{"compound": "LaYAl2O6", "space_group": "P4/mmm", "method": "DFT-r2SCAN", "cell volume per atom [A^3/atom]": 10}
{"compound": "La2Sc2Bi2P", "space_group": "I4/mmm", "system": "(100)-oriented surface, 4.8 Å film", "method": "DFT-PBEsol", "density of electronic states g(E) within roughly 0.2 eV on either side of the Fermi level [states/eV per atom]": 1.243}
{"compound": "rutile tin dioxide", "system": "+1.6% uniaxial strain along [110]", "method": "HISS", "remark": "without LO-TO splitting", "top zone-centre optical mode [cm-1]": 801, "measured": "unstrained SnO2 (rutile, P42/mnm): highest zone-centre phonon = 776 cm⁻¹ (B2g Raman)"}
{"compound": "ZrMn2Ni9", "space_group": "P4/mmm", "method": "DFT-r2SCAN", "DOS at the Fermi level [per eV per atom]": 0.53}
{"compound": "LuIrSi", "space_group": "Pnma", "method": "DFT-r2SCAN", "average Bader charge of Lu [e]": 1.67, "average Bader charge of Ir [e]": -1.83, "average Bader charge of Si [e]": 0.16}
{"compound": "Zr2FeIn", "space_group": "P4/mmm", "method": "DFT-r2SCAN", "DOS at the Fermi level [per eV per atom]": 0.42}
{"compound": "L21 Ru2MnGa", "method": "DFT-r2SCAN", "average on-site IFC (Ru) [N/m]": 206, "average on-site IFC (Mn) [N/m]": 187, "average on-site IFC (Ga) [N/m]": 176}
{"compound": "Na3TmCl6", "space_group": "R-3", "method": "r2SCAN+rVV10", "remark": "4f levels left out", "distance to the convex hull [meV atom⁻¹]": 12, "theoretical density [g cm⁻³]": 2.95}
{"compound": "Cu2CdGeTe2S2", "space_group": "Fmm2", "method": "HSE06+SOC", "intrinsic carrier conc. (T = 600 K) [cm^-3]": 2.2e+16, "intrinsic carrier conc. (T = 900 K) [cm^-3]": 5.5e+17}
{"compound": "Ca2FeO3Br", "space_group": "P4/nmm", "method": "PBEsol+DMFT", "remark": "not the ground state", "max. long-lived d moment (PM state) [Bohr magnetons]": 4.612, "max. instantaneous d moment [Bohr magnetons]": 4.647}
{"compound": "Ca2ZrO4", "space_group": "Pbam", "system": "(010)-oriented surface, O-terminated, with Ca beneath", "method": "DFT-r2SCAN", "shift of the outer O atoms toward the vacuum, relative to the slab midplane [Å]": -0.13}
{"compound": "As2Se3(010) with a SrS(100) overlayer", "method": "r2SCAN+rVV10", "interface separation energy [J m-2]": 0.36, "shortest interatomic distance across the interface [Å]": 3.03, "interface dipole potential [eV]": -0.45}
{"compound": "GeZr2TiO8", "space_group": "Cmm2", "method": "GW (G₀W₀@HSE06)", "calculated bandgap energy [eV]": 4.3}
{"compound": "Li3BN2", "space_group": "P21/c", "system": "B on N's site, site 4e at 0.07 0.56 0.78", "method": "r2SCAN with HSE06 band edges", "(+/2+) double donor level above the valence band [eV]": 0.06, "(+/2+) double donor level below the conduction band [eV]": 4.64, "(0/+) donor level above the valence band [eV]": 0.98, "(0/+) donor level below the conduction band [eV]": 3.73, "(2−/−) double acceptor level above the valence band [eV]": 3.55, "(2−/−) double acceptor level below the conduction band [eV]": 1.15}
{"compound": "Nb2Mo2CN3", "space_group": "P2/m", "method": "DFT-r2SCAN", "formation energy per atom [eV per atom]": -0.8}
{"compound": "S", "space_group": "Cc", "method": "r2SCAN+rVV10 shifted to the HSE06 gap", "refractive index n_b at 589 nm": 2.09, "refractive index n at 5° from [100] (λ = 589 nm)": 2.22, "n (λ = 589 nm, E nearly ⊥ ab)": 2.50, "measured": "S (orthorhombic, Fddd): refractive index = 2.04 (at 589 nm)"}
{"compound": "Rb6BaBi4Zr4O18", "space_group": "P2/m", "method": "DFT-r2SCAN", "theoretical density [g cm⁻³]": 5.73, "formation energy with respect to competing phases [meV atom⁻¹]": 43, "cohesion energy [eV per atom]": 5.10}
{"compound": "C10H12AgN5O3", "space_group": "C2/c", "method": "r2SCAN+rVV10", "N–H nearest-neighbor distance [Å]": 1.01, "C–H nearest-neighbor distance [Å]": 1.08, "O–N nearest-neighbor distance [Å]": 1.25, "C–N nearest-neighbor distance [Å]": 1.35, "Ag–N nearest-neighbor distance [Å]": 2.12}
{"compound": "La3Zn4Ge4", "space_group": "Immm", "method": "DFT-r2SCAN", "calculated bandgap energy [eV]": 0.0}
{"compound": "MgHg5Se4Te2", "space_group": "P31m", "method": "DFT-PBEsol", "remark": "without LO-TO splitting", "top zone-centre optical mode [cm-1]": 250}
{"compound": "Sr2MnRh4As3", "space_group": "P-4m2", "method": "DFT-r2SCAN", "elastic stiffness constant C11 [GPa]": 163, "elastic stiffness constant C12 [GPa]": 94.2, "elastic stiffness constant C13 [GPa]": 97.7, "elastic stiffness constant C33 [GPa]": 176, "elastic stiffness constant C44 [GPa]": 58.7, "elastic stiffness constant C66 [GPa]": 51.9}
{"compound": "C28H18Eu2N4O16S2", "space_group": "P-1", "method": "r2SCAN+rVV10", "elastic stiffness constant C44 [GPa]": 8.9, "elastic stiffness constant C55 [GPa]": 7.8, "elastic stiffness constant C66 [GPa]": 24.4, "elastic stiffness constant C14 [GPa]": -6.4, "elastic stiffness constant C15 [GPa]": 3.6, "elastic stiffness constant C16 [GPa]": 1.9}
{"compound": "Th2Fe2In", "space_group": "Cmmm", "method": "DFT-r2SCAN", "average Bader charge of Th [e]": 1.30, "average Bader charge of Fe [e]": -0.85, "average Bader charge of In [e]": -0.90}
{"compound": "SrRuO3", "space_group": "R-3c", "system": "(10-11) surface, ending in half a plane of Ru over O", "method": "DFT-r2SCAN", "shift of the outer Ru atoms toward the vacuum, relative to the slab midplane [Å]": -0.68}